| formula | symmetry | case | functional | remark | result |
|---|---|---|---|---|---|
| Co1 Fe1 Ir1 Ni1 | Pmmm, orthorhombic | - | r2SCAN | - | ΔE_hull 45 meV/atom; cohesion energy 5.37 eV per atom; D(EF) 0.81 per eV per atom; band-structure Sommerfeld coefficient γ_band 7.68 mJ/(mol K²); mass density 12.57 g cm⁻³; ΔEf with SOC -0.080 eV per atom |
| Ga7Al3 | P-1 | - | r2SCAN | - | ΔE_hull 102 meV/atom; cohesion energy 2.96 eV per atom; D(EF) 0.31 per eV per atom; band-structure Sommerfeld coefficient γ_band 7.4 mJ/(mol K²); mass density 5.33 g cm⁻³ |
| Au1 Ir1 Mg2 | P4/mmm, tetragonal | - | r2SCAN | - | ΔE_hull 0.0 meV/atom; cohesion energy 4.00 eV per atom; D(EF) 0.21 per eV per atom; band-structure Sommerfeld coefficient γ_band 1.96 mJ/(mol K²); mass density 11.45 g cm⁻³; ΔEf with SOC -0.501 eV per atom |
| B2 Ba1 Mn1 O6 | R-3, rhombohedral | - | r²SCAN+U | - | phonon contribution to the entropy (T = 50 K) 13 J/(mol K); phonon contribution to the entropy (T = 100 K) 42 J/(mol K); phonon contribution to the entropy (T = 200 K) 105 J/(mol K); phonon contribution to the entropy (T = 298 K) 160 J/(mol K); phonon contribution to the entropy (T = 600 K) 291 J/(mol K); phonon contribution to the entropy (T = 1000 K) 406 J/(mol K) |
| a-Sb40Se34As26 | - | - | r²SCAN+rVV10 | a learned potential made the glass | lattice vibrational entropy at room temperature 5.28 k_B per atom; zero-point energy 22.5 meV/atom |
| Sc5 Si1 Te4 | R-3m, rhombohedral | element: Te | r²SCAN+rVV10, harmonic, at constant volume | - | lattice specific heat at 298 K in the harmonic approximation (r2SCAN) 235 J/(mol K) |
| Na1 P1 Rh2 Si1 | I4mm, tetragonal | - | r2SCAN | - | ΔE_hull 0.0 meV/atom; cohesion energy 4.79 eV per atom; D(EF) 0.30 per eV per atom; band-structure Sommerfeld coefficient γ_band 3.55 mJ/(mol K²); mass density 6.10 g cm⁻³ |
| CH3KN2O | Pbca, orthorhombic | - | r²SCAN+rVV10 | - | phonon contribution to the entropy (T = 50 K) 12.0 J/(mol K); phonon contribution to the entropy (T = 100 K) 39.2 J/(mol K); phonon contribution to the entropy (T = 200 K) 83.2 J/(mol K); phonon contribution to the entropy (T = 298 K) 117.6 J/(mol K); phonon contribution to the entropy (T = 600 K) 199.2 J/(mol K); phonon contribution to the entropy (T = 1000 K) 275.2 J/(mol K) |